DFT results

AlB₂P₃ (P6₃mc); MS-B86bl; unit cell volume: 174.4 Å³; number of formula units Z: 2; volume per atom: 14.53 Å³